{"formula": "TiInF₄", "sg": "C2/c", "xc": "r2SCAN+U", "electron effective mass m_e* at 4° from c [mₑ]": 11, "electron effective mass along the b axis [mₑ]": 11}
{"formula": "titanium pyroarsenate (TiAs₂O₇)", "sg": "C2/c", "case": "niobium-for-titanium substitution (Nb_Ti)", "xc": "r2SCAN with HSE06 band edges", "0–0 transition energy for hole capture starting from charge state 0 [eV]": 3.80, "lattice relaxation energy for hole capture by the 0 charge state [eV]": 0.78, "average phonon energy for hole capture in charge state 0 [meV]": 95, "lower bound on the Huang–Rhys factor S for hole capture in charge state 0": 8.3, "classical hole capture barrier from the configuration coordinate diagram (initial charge 0) [eV]": 2.90, "E_em (radiative h⁺ capture, initial charge 0) [eV]": 3.01}